CdMg5O6 (P-3m1, No. 164) | PET-OMAD-S (machine-learned potential) | unit cell volume (Z = 1) 119.5 Å³
Al4PtSi (P4/mmm, No. 123) | r2SCAN | unit cell volume (Z = 1) 104.3 Å³
Cl6Fr2LiTl3 (Amm2, No. 38) | PET-MAD-S 1.6 (machine-learned potential) | unit cell volume 886.5 Å³ | number of atoms in the cell 24
Ga2MgN4Pb (I-42m, No. 121) | r2SCAN | unit cell volume 209.4 Å³ | number of atoms in the cell 16
LiCmW2O8 (P-1) | r2SCAN | unit cell volume (24 atoms) 308.4 Å³
O3Ra2Rb2 (C2/m, No. 12) | r2SCAN+rVV10 | unit cell volume (Z = 2) 369.5 Å³
IrLa2Te (R-3m, No. 166) | optB88-vdW | unit cell volume (hexagonal axes, Z = 3) 366.4 Å³ | volume per atom 30.53 Å³
wurtzite gallium phosphide (P63mc, No. 186) | LDA | unit cell volume (4 atoms) 79.56 Å³
Ga4Sr (I4/mmm, No. 139) | PET-OMat-S (machine-learned potential) | unit cell volume (10 atoms) 218.6 Å³
CrO4Sn (Cmmm, No. 65) | MACE-MPA-0 (machine-learned potential) | unit cell volume (12 atoms) 135.6 Å³ | volume per atom 11.30 Å³
ordered Ga0.5Al0.5N (R-3m, No. 166) | PBEsol | unit cell volume (hexagonal axes, 12 atoms) 106.3 Å³
Al3As3In4Sb4 (Imm2, No. 44) | r2SCAN | unit cell volume 833.2 Å³ | number of formula units Z 2 | volume per atom 29.76 Å³